| Formula | Symmetry | Method | Modulus of elasticity in shear [GPa] | Young's modulus E [GPa] | Poisson's ratio σ | Theoretical density [g/cm³] | Bulk modulus (K) [GPa] | Universal anisotropy index A^U |
|---|---|---|---|---|---|---|---|---|
| InAlBi2 | I-42d | r2SCAN+rVV10 | 20.9 | 53.8 | 0.29 | 6.70 | 41.9 | 0.60 |
| Sm2Cr2Fe15 | R-3m | r2SCAN meta-GGA | 68.8 | 176 | 0.28 | 7.79 | 133 | 0.07 |
| BaPt2Ga4 | Immm | r2SCAN meta-GGA | 47.2 | 121 | 0.28 | 9.94 | 88.4 | 0.91 |
| ZrCoZn5 | P4/mmm | r2SCAN meta-GGA | 51.4 | 132 | 0.28 | 7.16 | 102 | 1.3 |